First-principles data

formula & system & method & remark & result \\
\hline
non-crystalline SrTiO3 & Ga_{Ti} & HSE06 & this method missed its lab check; a learned potential made the glass; only 3 of 6 sites gave a value & std. dev. over sites, vertical level vs. VBM, -3 → -2 0.50 eV \\
non-crystalline Al2O3 & Mo_{Al} & HSE06 & this method missed its lab check; a learned potential made the glass & std. dev. over sites, vertical level vs. VBM, +3 → +2 0.31 eV; std. dev. over sites, vertical level vs. VBM, +2 → +1 0.26 eV; std. dev. over sites, vertical level vs. VBM, +1 → +2 0.53 eV; std. dev. over sites, vertical level vs. VBM, +1 → 0 0.54 eV; std. dev. over sites, vertical level vs. VBM, 0 → +1 0.29 eV; std. dev. over sites, vertical level vs. VBM, -1 → 0 0.55 eV \\